Calculated properties

We ran DFT (r2SCAN) on La4FeAu (C2/c) and found that its main component V_zz of the EFG tensor at Fe is 1.79 ×10²¹ V/m² and its asymmetry parameter of the electric field gradient at Fe is 0.42. We ran r²SCAN+rVV10 on Tl3PbIn3Br8 (R-3m) and found that its main component V_zz of the EFG tensor at Tl is 3.67 ×10²¹ V/m², its asymmetry parameter of the electric field gradient at Tl is 0.55, its main component V_zz of the EFG tensor at Pb is 0.033 ×10²¹ V/m², its asymmetry parameter of the electric field gradient at Pb is 0.00, its main component V_zz of the EFG tensor at In is 1.37 ×10²¹ V/m² and its asymmetry parameter of the electric field gradient at In is 0.53. When CrMnPt6 (P-6m2) is calculated with DFT (r2SCAN), the main component V_zz of the EFG tensor at Cr is -1.46 ×10²¹ V/m², the asymmetry parameter of the electric field gradient at Cr is 0.04, the magnitude of the Cr quadrupole coupling constant is 5.30 MHz, the highest NQR transition frequency for Cr is 2.65 MHz, the main component V_zz of the EFG tensor at Mn is -0.67 ×10²¹ V/m² and the asymmetry parameter of the electric field gradient at Mn is 0.81. We ran DFT (r2SCAN) on SrNi5Ge2 (Immm) and found that its main component V_zz of the EFG tensor at Sr is -1.83 ×10²¹ V/m², its asymmetry parameter of the electric field gradient at Sr is 0.34, its magnitude of the Sr quadrupole coupling constant is 13.5 MHz, its highest NQR transition frequency for Sr is 2.23 MHz, its main component V_zz of the EFG tensor at Ge is 5.09 ×10²¹ V/m² and its asymmetry parameter of the electric field gradient at Ge is 0.40. We ran DFT (r2SCAN) on KGaAs2O7 (P-1) and found that its main component V_zz of the EFG tensor at Ga is 2.76 ×10²¹ V/m², its asymmetry parameter of the electric field gradient at Ga is 0.20, its magnitude of the Ga quadrupole coupling constant is 11.4 MHz and its highest NQR transition frequency for Ga is 5.73 MHz. When TiNbZn (C2/m) is calculated with DFT (r2SCAN), the main component V_zz of the EFG tensor at Ti is 1.29 ×10²¹ V/m², the asymmetry parameter of the electric field gradient at Ti is 0.63, the magnitude of the Ti quadrupole coupling constant is 7.69 MHz, the highest NQR transition frequency for Ti is 1.58 MHz, the main component V_zz of the EFG tensor at Nb is -2.80 ×10²¹ V/m² and the asymmetry parameter of the electric field gradient at Nb is 0.77. When PdAg3 (I4/mmm) is calculated with DFT (r2SCAN), the main component V_zz of the EFG tensor at Pd is 0.62 ×10²¹ V/m², the asymmetry parameter of the electric field gradient at Pd is 0.00, the magnitude of the Pd quadrupole coupling constant is 9.84 MHz and the highest NQR transition frequency for Pd is 2.95 MHz. When C12H12N2O2 (C2/c) is calculated with r²SCAN+rVV10, the main component V_zz of the EFG tensor at O is 25.5 ×10²¹ V/m², the asymmetry parameter of the electric field gradient at O is 0.50, the magnitude of the O quadrupole coupling constant is 15.8 MHz, the highest NQR transition frequency for O is 4.53 MHz, the main component V_zz of the EFG tensor at N is 3.38 ×10²¹ V/m² and the asymmetry parameter of the electric field gradient at N is 0.31. When La3AuSnSe7 (P6_3) is calculated with r²SCAN+rVV10, the main component V_zz of the EFG tensor at La is 6.63 ×10²¹ V/m², the asymmetry parameter of the electric field gradient at La is 0.99, the magnitude of the La quadrupole coupling constant is 33.0 MHz, the highest NQR transition frequency for La is 6.33 MHz, the main component V_zz of the EFG tensor at Sn is -3.24 ×10²¹ V/m² and the asymmetry parameter of the electric field gradient at Sn is 0.00. We ran r²SCAN+rVV10 on NaGaSiSe4 (Cmcm) and found that its main component V_zz of the EFG tensor at Na is -0.68 ×10²¹ V/m², its asymmetry parameter of the electric field gradient at Na is 0.63, its magnitude of the Na quadrupole coupling constant is 1.71 MHz, its highest NQR transition frequency for Na is 0.909 MHz, its main component V_zz of the EFG tensor at Ga is 1.45 ×10²¹ V/m² and its asymmetry parameter of the electric field gradient at Ga is 0.19. We ran DFT (r2SCAN) on bridgmanite (MgSiO3) (Pnma) and found that its main component V_zz of the EFG tensor at Mg is -1.30 ×10²¹ V/m², its asymmetry parameter of the electric field gradient at Mg is 0.47, its magnitude of the Mg quadrupole coupling constant is 6.25 MHz, its highest NQR transition frequency for Mg is 1.80 MHz, its main component V_zz of the EFG tensor at Si is -0.42 ×10²¹ V/m² and its asymmetry parameter of the electric field gradient at Si is 0.74. We ran r²SCAN+rVV10 on Rb3Bi2ScS6 (C2/m) and found that its main component V_zz of the EFG tensor at Bi is -0.92 ×10²¹ V/m², its asymmetry parameter of the electric field gradient at Bi is 0.17, its magnitude of the Bi quadrupole coupling constant is 9.38 MHz, its highest NQR transition frequency for Bi is 1.56 MHz, its main component V_zz of the EFG tensor at Sc is 0.76 ×10²¹ V/m² and its asymmetry parameter of the electric field gradient at Sc is 0.30. We ran r²SCAN+rVV10 on RbAg2Zn2Br7 (R32) and found that its main component V_zz of the EFG tensor at Rb is -3.86 ×10²¹ V/m², its asymmetry parameter of the electric field gradient at Rb is 0.00, its magnitude of the Rb quadrupole coupling constant is 12.4 MHz, its highest NQR transition frequency for Rb is 6.22 MHz, its main component V_zz of the EFG tensor at Ag is 14.5 ×10²¹ V/m² and its asymmetry parameter of the electric field gradient at Ag is 0.00. When Ag2SbAsS4 (Imma) is calculated with DFT (r2SCAN), the main component V_zz of the EFG tensor at Sb is -1.02 ×10²¹ V/m², the asymmetry parameter of the electric field gradient at Sb is 0.21, the magnitude of the Sb quadrupole coupling constant is 13.4 MHz, the highest NQR transition frequency for Sb is 3.98 MHz, the main component V_zz of the EFG tensor at As is -0.31 ×10²¹ V/m² and the asymmetry parameter of the electric field gradient at As is 0.89. We ran DFT (r2SCAN) on Hf3Ir5B2 (P4/mbm) and found that its main component V_zz of the EFG tensor at B is -0.44 ×10²¹ V/m², its magnitude of the B quadrupole coupling constant is 0.429 MHz and its highest NQR transition frequency for B is 0.215 MHz. When SrY(BO3)2 (R-3) is calculated with DFT (r2SCAN), the main component V_zz of the EFG tensor at Sr is -2.78 ×10²¹ V/m², the asymmetry parameter of the electric field gradient at Sr is 0.00, the magnitude of the Sr quadrupole coupling constant is 20.5 MHz, the highest NQR transition frequency for Sr is 3.42 MHz, the main component V_zz of the EFG tensor at Y is -3.54 ×10²¹ V/m² and the asymmetry parameter of the electric field gradient at Y is 0.00. We ran r²SCAN+rVV10 on Pd2SeBr2 (I4_1/amd) and found that its main component V_zz of the EFG tensor at Se is 7.95 ×10²¹ V/m², its asymmetry parameter of the electric field gradient at Se is 0.00, its main component V_zz of the EFG tensor at Br is -36.6 ×10²¹ V/m², its asymmetry parameter of the electric field gradient at Br is 0.04, its magnitude of the Br quadrupole coupling constant is 273 MHz and its highest NQR transition frequency for Br is 137 MHz. When Li3MnFeO6 (C2) is calculated with r²SCAN+U, the main component V_zz of the EFG tensor at Mn is 1.58 ×10²¹ V/m², the asymmetry parameter of the electric field gradient at Mn is 0.49, the magnitude of the Mn quadrupole coupling constant is 12.6 MHz, the highest NQR transition frequency for Mn is 3.63 MHz, the main component V_zz of the EFG tensor at Fe is 1.37 ×10²¹ V/m² and the asymmetry parameter of the electric field gradient at Fe is 0.28. When K2AgIrBr6 (R-3) is calculated with r²SCAN+rVV10, the main component V_zz of the EFG tensor at Br is 43.1 ×10²¹ V/m², the asymmetry parameter of the electric field gradient at Br is 0.06, the magnitude of the Br quadrupole coupling constant is 322 MHz and the highest NQR transition frequency for Br is 161 MHz. When LaAgPF (P4/nmm) is calculated with DFT (r2SCAN), the main component V_zz of the EFG tensor at P is 3.92 ×10²¹ V/m², the asymmetry parameter of the electric field gradient at P is 0.00, the main component V_zz of the EFG tensor at F is 0.94 ×10²¹ V/m² and the asymmetry parameter of the electric field gradient at F is 0.00. When Mg2CuIn2 (Ibam) is calculated with DFT (r2SCAN), the main component V_zz of the EFG tensor at Mg is -0.60 ×10²¹ V/m², the asymmetry parameter of the electric field gradient at Mg is 0.77, the magnitude of the Mg quadrupole coupling constant is 2.87 MHz, the highest NQR transition frequency for Mg is 0.788 MHz, the main component V_zz of the EFG tensor at Cu is 2.34 ×10²¹ V/m² and the asymmetry parameter of the electric field gradient at Cu is 0.90. We ran DFT (r2SCAN) on Co2RhGa4 (I4/mmm) and found that its main component V_zz of the EFG tensor at Co is -3.82 ×10²¹ V/m², its asymmetry parameter of the electric field gradient at Co is 0.76, its magnitude of the Co quadrupole coupling constant is 38.8 MHz, its highest NQR transition frequency for Co is 7.80 MHz, its main component V_zz of the EFG tensor at Rh is 2.71 ×10²¹ V/m² and its asymmetry parameter of the electric field gradient at Rh is 0.00. When Ca3PBr3 (I4_132) is calculated with r²SCAN+rVV10, the main component V_zz of the EFG tensor at Br is 6.05 ×10²¹ V/m², the asymmetry parameter of the electric field gradient at Br is 0.01, the magnitude of the Br quadrupole coupling constant is 45.2 MHz and the highest NQR transition frequency for Br is 22.6 MHz. When HfNbS4 (C2/m) is calculated with r²SCAN+rVV10, the main component V_zz of the EFG tensor at Hf is -8.91 ×10²¹ V/m², the asymmetry parameter of the electric field gradient at Hf is 0.43, the magnitude of the Hf quadrupole coupling constant is 726 MHz, the highest NQR transition frequency for Hf is 153 MHz, the main component V_zz of the EFG tensor at Nb is -5.16 ×10²¹ V/m² and the asymmetry parameter of the electric field gradient at Nb is 0.46.